Calculated properties

When B$_{5}$N$_{4}$Sb [No. 82] is calculated with DFT-r2SCAN, the min. optical phonon freq. at Γ (imag. as negative) is 300.5 1/cm, the average linear thermal expansion coefficient at 300 K is 7.815 ×10⁻⁶ K⁻¹, the linear thermal expansion coefficient perpendicular to the c axis at 300 K is 10.59 ×10⁻⁶ K⁻¹, the linear expansion coefficient α$_{∥c}$ at 300 K is 2.257 ×10⁻⁶ K⁻¹, the Grüneisen parameter at 300 K is 1.947 and the isobaric heat capacity C$_{p}$ at T = 300 K is 130.4 J/(mol K).